We ran r²SCAN+rVV10 on the Ba-Ni-Cu compound BaNiCu (P21/m, #11) and found that its magnitude of the Ni quadrupole coupling constant is 12.1 MHz, its max. NQR freq. (Ni) is 6.54 MHz, its electric field gradient V_zz at Cu is 4.62 ×10²¹ V/m², its copper electric field gradient (EFG) asymmetry parameter is 0.34, its magnitude of the Cu quadrupole coupling constant is 24.6 MHz and its max. NQR freq. (Cu) is 12.5 MHz.